Calculated properties

Ba2Rh2GeSi (P4mm); r²SCAN+rVV10; nearest-neighbour bond length d(Rh–Si): 2.36 Å; nearest-neighbour bond length d(Rh–Ge): 2.46 Å; nearest-neighbour bond length d(Ba–Ge): 3.33 Å; nearest-neighbour bond length d(Ba–Si): 3.38 Å
Ti2Ta5Nb (I4/mmm); r2SCAN; nearest-neighbour bond length d(Ta–Nb): 2.85 Å; Ta–Ta nearest-neighbor distance: 2.85 Å; nearest-neighbour bond length d(Ti–Ta): 2.85 Å
C8H20Cl2N2O3Pt (P-1); r²SCAN+rVV10; nearest-neighbour bond length d(Pt–Cl): 2.31 Å
LaScMgSn2 (I-4m2); r2SCAN; nearest-neighbour bond length d(Mg–Sn): 2.90 Å; nearest-neighbour bond length d(Sc–Sn): 2.90 Å; Sn–Sn nearest-neighbor distance: 2.90 Å; nearest-neighbour bond length d(La–Sn): 3.56 Å
Cs2PuI2Cl4 (I4/mmm); r²SCAN+rVV10; nearest-neighbour bond length d(Pu–Cl): 2.59 Å; nearest-neighbour bond length d(Pu–I): 2.97 Å; nearest-neighbour bond length d(Cs–Cl): 3.85 Å
AuNbS3 (P2_1/m); r²SCAN+rVV10; nearest-neighbour bond length d(Au–S): 2.29 Å; nearest-neighbour bond length d(Nb–S): 2.48 Å
Nb2MoFe (P4/mmm); r2SCAN; nearest-neighbour bond length d(Nb–Fe): 2.72 Å; nearest-neighbour bond length d(Nb–Mo): 2.75 Å
CaCuScTe3 (Pnma); r²SCAN+rVV10; nearest-neighbour bond length d(Cu–Te): 2.57 Å; nearest-neighbour bond length d(Sc–Te): 2.91 Å; nearest-neighbour bond length d(Ca–Te): 3.22 Å
Hf2Ti4Ge3C3 (C2/c); r2SCAN; nearest-neighbour bond length d(Ti–C): 2.13 Å; nearest-neighbour bond length d(Hf–C): 2.24 Å; nearest-neighbour bond length d(Ti–Ge): 2.73 Å
CuHgInTe3 (Cm); r²SCAN+rVV10; nearest-neighbour bond length d(Cu–Te): 2.56 Å; nearest-neighbour bond length d(In–Te): 2.78 Å; nearest-neighbour bond length d(Hg–Te): 2.79 Å
TlFeScCl6 (C2); r²SCAN+U+rVV10; nearest-neighbour bond length d(Fe–Cl): 2.48 Å; nearest-neighbour bond length d(Sc–Cl): 2.48 Å; nearest-neighbour bond length d(Tl–Cl): 3.14 Å
Li2Sr3Tl (P-3m1); r2SCAN; nearest-neighbour bond length d(Li–Sr): 3.46 Å; nearest-neighbour bond length d(Sr–Tl): 3.50 Å